Simulation summary

* WSeS/Mo0.5W0.5Se2 van der Waals heterostructure: r²SCAN+rVV10 adhesion energy 17.51 meV/Å², van der Waals gap 3.467 Å, interfacial dipole shift 0.028 eV
* AlN, substitutional Na on the Al site (Na_Al): r²SCAN with HSE06 band edges (remark: further charges may be stable) FWHM at 300 K of the luminescence from electron capture by a centre of charge -1 0.59 eV
* CrVP2O8 (P1): r²SCAN+U effective DOS Nv (T = 300 K) 8.3e+20 cm^-3, VB1–VB2 splitting in the spin channel of the VBM 0.06 eV, separation of the valence-band edges of the two spin channels 0.06 eV
* Zn4AgBa2Si3 (P-4m2): DFT-r2SCAN imaginary dielectric function ε2 (interband only) at 3 eV 16, imaginary dielectric function ε2 (interband only) at 5 eV 6.4
* Pd2Ni3Se8 (C2/m): DFT-r2SCAN Ni 3d partial density of states at the Fermi level per eV per Ni atom 0.47, Pd 4d partial density of states at the Fermi level per eV per Pd atom 0.47, Se 4p partial density of states at the Fermi level per eV per Se atom 0.45
* ordered Ge0.5Si0.5S2 (I-4): DFT-r2SCAN mean Ge on-site force constant 257 N/m, mean Si on-site force constant 305 N/m, mean S on-site force constant 164 N/m
* Sn3GeO8 (Immm): DFT-r2SCAN volume 11 Å^3/atom
* ZrCdRbCsO4 (I-4): DFT-HSE06 (remark: doubtful: it includes the strain energy of another functional's geometry) mixing energy relative to Rb2CdZrO4 and Cs2CdZrO4 in the I-4 structure 9.593 meV per atom
* ordered Cs0.75K0.25I (Cmmm): r²SCAN+rVV10 hole eff. mass (a direction) 2.4 m_0, hole effective mass along the c axis 2.4 m_0, b-axis hole effective mass 2.4 m_0
* Ta3Nb4W2 (C2/m): DFT-r2SCAN ⟨V_Bader⟩(Ta) 17.3 Å3, ⟨V_Bader⟩(Nb) 16.7 Å3, ⟨V_Bader⟩(W) 19.3 Å3
* MoTaSe4 (P-6m2), on the lattice of MoVSe4: r²SCAN+D3(BJ) (remark: without LO-TO splitting) highest phonon wavenumber at q = 0 (without LO–TO splitting) 351 1/cm
* Zn2Au9Ca3 (Immm): DFT-r2SCAN ωp 4.90 eV, r.m.s. Fermi speed 7.49 ×10⁵ m/s, figure of merit ρ0λ 16.9 ×10⁻¹⁶ Ω m², smallest principal plasma frequency 4.81 eV, highest plasma frequency ωp in any direction 4.98 eV, best-axis ρλ 16.3 ×10⁻¹⁶ Ω m²
* Cd2Be2Se3Te (C2): HSEsol calculated band gap 2.3 eV
* Ru2TmBa3O9 (P63/mmc): DFT-r2SCAN electron occupation of the 5p subshell per barium atom 5.9, Ba 5p-band center vs. VBM (occupied states) -12.06 eV, electron occupation of the 5d subshell per thulium atom 1.3, Tm 5d-band center vs. VBM (occupied states) -3.88 eV, electron occupation of the 4d subshell per ruthenium atom 5.7, Ru 4d-band center vs. VBM (occupied states) -4.40 eV
* LaCsSSe (R3m): PET-OMat-S (machine-learned potential) lowest optical-branch frequency at the BZ center (negative for an imaginary mode) 49.40 1/cm, lattice thermal conductivity at 300 K, averaged over x, y and z 1.852 W m-1 K-1, phonon thermal conductivity κph in the plane normal to c at 300 K 2.182 W m-1 K-1, c-axis κ_lat at 300 K 1.192 W m-1 K-1, isotropic average of the lattice thermal conductivity tensor at 300 K in the absence of isotopic disorder 1.858 W m-1 K-1
* Sm(HSeO3)(SeO3)·2H2O (P212121): r²SCAN+rVV10 heat of formation -1.5 eV per atom
* GaRh2Si2 (C2/m): PBEsol+DMFT long-time d-shell moment in the paramagnet (maximum over sites) 0.043 μB, largest instantaneous d-electron local moment 1.138 μB, QP mass enhancement 1.042
* AlAs: MS2 ωTO(Γ) 366 1/cm [experiment: zone-centre TO phonon = 10.8 THz (cubic)]
* Ba8Ge2P (C2/m): DFT-r2SCAN heat of formation -0.6 eV per atom
* CuY3SiS7 (P63), substitutional Mg on the Y site (Mg_Y): r²SCAN with HSE06 band edges (remark: further charges may be stable) unpaired-spin count for q = 0 1, unpaired-spin count for q = -1 0.00
* LiNbO3-type ZnSnO3 (R3c), +0.75% uniaxial strain along [0001]: PBEsol+D3(BJ) volume 11 Å^3/atom
* Sn4AlGaRb2 (Cc), temperature: 600, bands: hse06, carriers: holes, doping: 19: perturbation theory (r²SCAN) ε∞ used in AMSET 19.9
* In2CuLiS4 (I-4): DFT-r2SCAN shear modulus G 22 GPa, Young's modulus 59 GPa
* AgRb2I3 (Pnma): r²SCAN+rVV10 electron occupation of the 4p subshell per rubidium atom 6.0, Rb 4p-band center vs. VBM (occupied states) -10.03 eV, electron occupation of the 4d subshell per silver atom 10, Ag 4d-band center vs. VBM (occupied states) -2.54 eV, electron occupation of the 5p subshell per iodine atom 5.6, I 5p-band center vs. VBM (occupied states) -1.33 eV
* AlKSb4 (Pnma): r²SCAN+rVV10 calculated minimum direct energy gap 0.50 eV
* cubic RuAl (110) with an orthorhombic LaScO3 (001) overlayer: r²SCAN+rVV10 (remark: it rests on a soft mode; this method missed its lab check) film's static dielectric constant along the surface normal 30.1
* C8H6Br2CdN4 (Cmcm): r²SCAN+rVV10 bulk layer spacing d 5.93 Å, shortest interatomic distance between layers 2.28 Å
* Ca5B3O9F (Cm), at p = 4 GPa: DFT-HSE06 calculated direct band gap 6.280 eV
* cubic TiW (100) [bcc (100)] with a cubic TiC (100) overlayer: r²SCAN+rVV10 work of separation per unit area 5.02 J m⁻², shortest nearest-neighbour distance across the interface 2.01 Å, ΔΦ (TiC relative to TiW) 0.82 eV
* MoSn3Cu8S12 (P1): B3LYP volume 21 Å^3/atom
* MnRu3Al2 (Cmmm): DFT-r2SCAN unsigned quadrupole coupling constant (QCC) of Al 0.587 MHz, highest zero-field quadrupole resonance frequency of the Al nuclei 0.164 MHz
* Co5Fe, (010)-oriented film, ~10 Å thick: DFT-r2SCAN magnetic moment 2.0 μB/atom